First-principles data

| crystal | space group | functional | remark | result |
|---|---|---|---|---|
| GaAl₂As₃ | Imm2 | r2SCAN | - | unit cell volume (Z = 2) 274.1 Å³ |
| TiS3 | P21/m | optB88-vdW | - | unit cell volume 150.0 Å³; number of atoms in the cell 8 |
| AuBiBaTe₃ | Cmcm | r2SCAN+rVV10 | - | unit-cell volume 774.7 Å³; number of formula units Z 4 |
| InAlCdS₄ | I4̄ | HSE06 | - | volume of the conventional unit cell (Z = 2) 350.7 Å³ |
| trigonal Te | P3121 | CHGNet 0.3.0 (machine-learned potential) | doubtful: it relaxed to a cell whose proportions differ from the given one's by over 8% | cell volume V (3 atoms) 114.8 Å³ |
| Ru₅PdGe₃ | Amm2 | LDA | - | cell volume V (18 atoms) 251.0 Å³ |
| AgS₂ | Pa3̄ | r2SCAN+rVV10 | - | unit cell volume (Z = 4) 233.5 Å³ |
| Mn₂Cu₃Sr₄O₄S₄ | Ibam | r2SCAN | - | unit cell volume 1097 Å³; number of atoms in the cell 68 |
| RaP₂F₁₂ | P1 | r2SCAN+rVV10 | - | cell volume 206.7 Å³; number of atoms in the cell 15 |
| In₂Se₃S₂ | Cm | r2SCAN+D3(BJ) | - | unit cell volume 355.1 Å³; number of atoms in the cell 14; volume per atom 25.37 Å³ |
| ScYLi₂Se₄ | P2/m | r2SCAN | - | cell volume (Z = 1) 175.6 Å³; volume per atom 21.95 Å³ |
| Sn3Ge7C2 | Cm | PBEsol | - | cell volume 520.1 Å³; number of formula units Z 2 |
| Pt₉Mn₂Nb | P4/mmm | r2SCAN | - | unit cell volume 182.8 Å³; number of atoms in the cell 12 |
| Ga₄InAs₃Sb₂ | R3m | r2SCAN | - | unit cell volume (hexagonal axes, 30 atoms) 790.2 Å³; volume per atom 26.34 Å³ |
| Ru₂Sc₃Zn | P4/mmm | PET-OMat-S (machine-learned potential) | - | unit cell volume (Z = 1) 104.9 Å³ |
| Se | P3121 | SCAN | doubtful: it relaxed to a cell whose proportions differ from the given one's by over 8% | cell volume V (3 atoms) 84.74 Å³; volume per atom 28.25 Å³ |
| InBi₂O₂F₅ | Cm | r2SCAN+rVV10 | - | cell volume V 277.0 Å³; number of formula units Z 2; volume per atom 13.85 Å³ |
| In4GaAs2Bi3 | R3m | HISS | - | unit-cell volume (hexagonal axes) 967.4 Å³; number of atoms in the cell 30; volume per atom 32.25 Å³ |
| SnSi₃O₈ | C2 | PBE+D3 | - | unit cell volume 354.3 Å³; number of atoms in the cell 24 |
| AlInPSb | P3m1 | PBE+D3(BJ) | - | volume of the unit cell 109.6 Å³; number of formula units Z 1 |
| Pd₆InTe | P4/mmm | PET-OMat-S (machine-learned potential) | - | unit cell volume 133.6 Å³; number of atoms in the cell 8 |
| alpha-Li₂O | - | PBE+D3 | - | cell volume (12 atoms) 93.64 Å³ |
| PbZnInCl5 | C2/c | r2SCAN+rVV10 | - | unit cell volume 961.0 Å³; number of atoms in the cell 32 |
| AgPtPd₄ | Fddd | r2SCAN | - | unit cell volume 735.8 Å³; number of formula units Z 8 |